Calculated properties

Task: estimate the rVV10 result for AlGaO2Cl2 (space group Pmm2) (on the lattice of AlInO2Cl2).
Answer: lowest optical phonon at the zone centre (negative if imaginary) 89.99 cm⁻¹

Task: estimate the DFT-HSE06 result for WRu3Ge4 (space group R3).
Answer: lowest optical phonon at the zone centre (negative if imaginary) 98.93 cm⁻¹

Task: estimate the DFT-r2SCAN result for trigonal ordered Ga$_{0.75}$Al$_{0.25}$As (space group P3m1).
Answer: lowest optical phonon at the zone centre (negative if imaginary) 52.24 cm⁻¹

Q: What does MACE-MPA-0 (machine-learned potential) give for orthorhombic AuRbS (space group Cmcm) (at the lattice parameters of KAuS) (remark: doubtful: it relaxed to a cell whose proportions differ from the given one's by over 8%)?
A: The lowest optical phonon at the zone centre (negative if imaginary) is 26.27 cm⁻¹.

Q: What does DFT-PBEsol give for HfTa5C6 (space group P-3m1)?
A: The lowest optical phonon at the zone centre (negative if imaginary) is 81.93 cm⁻¹, the resistivity from phonons at 300 K (in the basal plane) is 19.27 μΩ cm, the resistivity from phonons at 300 K (along c) is 22.46 μΩ cm, the electron-phonon coupling constant λ is 0.671 and the electrons' mean free path at 300 K is 4.950 nm.

Q: What does PBEsol+D3(BJ) give for cubic CdBa$_2$H$_6$ (space group Fm$\bar{3}$m)?
A: The lowest optical phonon at the zone centre (negative if imaginary) is 107.6 cm⁻¹, the mean electronic relative permittivity is 6.375, the long-wavelength refractive index (mean over directions) is 2.525 and the birefringence (extraordinary less ordinary index) is 0.000.

Task: estimate the DFT-r2SCAN result for tetragonal AlB$_3$N$_4$ (space group P$\bar{4}$m2).
Answer: lowest optical phonon at the zone centre (negative if imaginary) 295.9 cm⁻¹, mean lattice thermal conductivity at 300 K 225.9 W/(m K), lattice thermal conductivity across the c axis at 300 K 264.5 W/(m K), lattice thermal conductivity along the c axis at 300 K 148.7 W/(m K) and mean lattice thermal conductivity at 300 K with a single isotope of each element 253.6 W/(m K)

Q: What does DFT-r2SCAN give for Na2ScAsS4 (space group P2/m) (on the lattice of Na2ScSbS4)?
A: The lowest optical phonon at the zone centre (negative if imaginary) is -127.4 cm⁻¹, the mean electronic relative permittivity is 7.445 and the long-wavelength refractive index (mean over directions) is 2.729.

Q: What does DFT-PBEsol give for tetragonal Y$_2$EuO$_4$I (space group P4/mmm)?
A: The lowest optical phonon at the zone centre (negative if imaginary) is 11.18 cm⁻¹.

Task: estimate the HSE12s result for rhombohedral Cu$_3$BaSi (space group R3m).
Answer: lowest optical phonon at the zone centre (negative if imaginary) 35.02 cm⁻¹

Task: estimate the PET-OMat-S (machine-learned potential) result for hexagonal Al$_6$Ga$_2$Ru (space group P$\bar{6}$2m).
Answer: lowest optical phonon at the zone centre (negative if imaginary) 99.82 cm⁻¹

Q: What does DFT-r2SCAN give for monoclinic AuMgRbSe$_2$ (space group P2/c)?
A: The lowest optical phonon at the zone centre (negative if imaginary) is 29.71 cm⁻¹, the mean electronic relative permittivity is 4.661 and the long-wavelength refractive index (mean over directions) is 2.159.

Task: estimate the SOGGA result for tetragonal MgSrSb (space group I4/mmm) (at p = 2 GPa).
Answer: lowest optical phonon at the zone centre (negative if imaginary) 67.55 cm⁻¹

Q: What does HISS give for orthorhombic AlY$_2$Si$_2$ (space group Immm) (+1% equibiaxial strain in (001))?
A: The lowest optical phonon at the zone centre (negative if imaginary) is 143.6 cm⁻¹.

Q: What does DFT-r2SCAN give for tetragonal Cu$_2$BeCl$_4$ (space group I$\bar{4}$2m)?
A: The lowest optical phonon at the zone centre (negative if imaginary) is 59.35 cm⁻¹.

Task: estimate the DFT-HSE06 result for tetragonal Al$_2$PbS$_4$ (space group I422).
Answer: lowest optical phonon at the zone centre (negative if imaginary) -33.03 cm⁻¹